Computed values

Within HSE06, Cu4NiCo5 in P3m1, #156 (remark: another spin order may be lower) is found to have a total magnetic moment per formula unit of 10.41 μB. La2SiO4 in P21 was studied in r2SCAN, where its magnetic moment per formula unit equals 0.00 μB. Within r2SCAN, Ru7Ti2Sc2As6 in Fmmm, #69 (remark: the magnetic order is undecided) is found to have a net magnetic moment per formula unit of 1.32 μB. Ti2Cl3I3 in Pm, #6 was studied in HSEsol, where its magnetic moment equals 0.00 μB per formula unit. Within r2SCAN, SrHfB2O6 in R-3, #148 is found to have a total magnetic moment of 0.00 μB/formula unit. Zn3Ag6Cu2Si2 in P4/mmm, #123 was studied in r2SCAN, where its total spin moment per formula unit equals 0.00 μB. Within r²SCAN+U, MgLa2SiO6 in R-3, #148 is found to have a total spin moment of 0.00 μB/formula unit. B-type lutetium(III) oxide was studied in r2SCAN, where its net moment equals 0.00 μB per formula unit. Ag3AuNi2 in P4/mmm, #123 was studied in optB86b-vdW+SOC, where its magnetic moment equals 0.44 μB/formula unit. Within r2SCAN, Zn12Sr in I4/mmm, #139 is found to have a total magnetic moment of 0.00 μB/formula unit. Within N12, Zr2Co in I4/mmm is found to have a total magnetic moment of 0.47 μB per formula unit. rock-salt europium(II) oxide was studied in optB88-vdW, where its total spin moment equals 6.9 μB per formula unit. Within r2SCAN, InNiSc in P-62m, #189 is found to have a magnetic moment of 0.00 μB per formula unit. HfSr2S4 in Pbam, #55 was studied in r²SCAN+rVV10, where its magnetic moment per formula unit equals 0.00 μB. Within r²SCAN+U, FeNa2O3 in C2/m, #12 is found to have a total spin moment of 0.00 μB per formula unit. Ni5BaCs8Te10 in Cm, #8 was studied in r²SCAN+rVV10, where its net magnetic moment equals 0.00 μB/formula unit. CrWHf4 in P4/mmm, #123 was studied in HSE06 (remark: another spin order may be lower), where its total spin moment equals 0.52 μB/formula unit. Zn2Ge5N8 in P-42m, #111 was studied in HSE06, where its magnetic moment equals 0.00 μB per formula unit. Al7FeBi4O18 in P2, #3 was studied in r2SCAN (remark: other calculations of this phase find no net moment), where its total magnetic moment per formula unit equals 4.98 μB. lead disulfide in P-3m1, #164 was studied in r2SCAN, where its net moment per formula unit equals 0.00 μB. Ni2Mn3 in Immm, #71 was studied in HSE06 (remark: doubtful; another spin order may be lower), where its total spin moment equals 14.66 μB per formula unit. Within PBE, CdMoTeO6 in P-421m is found to have a magnetic moment per formula unit of 0.00 μB. Within r2SCAN, MnCrF6 in P-1 is found to have a total spin moment per formula unit of 0.00 μB. Within r²SCAN+rVV10, BeKBr3 in Immm, #71 is found to have a total spin moment of 0.00 μB per formula unit.